At the HSE06+D3(BJ) level, BrClGeY2 [C2/m] shows a ΔEf of -1.9 eV atom⁻¹.
According to r2SCAN+rVV10, Br8GeNa6 [Fm-3m] has a ΔEf of -1.6 eV atom⁻¹.
At the r2SCAN+rVV10 level, lead sulphide [Pnma] shows a ΔEf of -0.7 eV atom⁻¹. When PbS (rocksalt, Fm-3m) is measured, the formation enthalpy is -98.3 kJ/mol (300 K).
At the DFT (PBE) level, orthorhombic dicalcium germanide shows a ΔEf of -0.6 eV atom⁻¹.
According to PET-OMat-S (machine-learned potential), AsBa2GeSb [P21/m] has a ΔEf of -0.8 eV atom⁻¹.
At the DFT (PBEsol) level, intermetallic Cr3Co4 [I4/mmm] (remark: doubtful: it relaxed to a cell whose proportions differ from the given one's by over 8%) shows a ΔEf of 0.2 eV atom⁻¹.
At the r2SCAN+rVV10 level, C6H8N4 [Pna21] shows a ΔEf of -0.1 eV atom⁻¹.
According to r2SCAN+rVV10, C18H15FO [Pc] has a ΔEf of -0.1 eV atom⁻¹.
According to r2SCAN+D3(BJ), the yttrium scandium copper oxide YScCu2O4 [P-3m1] has a ΔEf of -2.6 eV atom⁻¹.
At the r2SCAN meta-GGA level, intermetallic MgMn3Rh4 [Pmmm] shows a ΔEf of -0.4 eV atom⁻¹.
According to r2SCAN meta-GGA, Cd3PbS2Se2 [C2] has a ΔEf of -0.7 eV atom⁻¹.
According to r2SCAN meta-GGA, the iron beryllium silicide Fe2BeSi [Fm-3m] (NSP calculation) has a ΔEf of -0.1 eV atom⁻¹.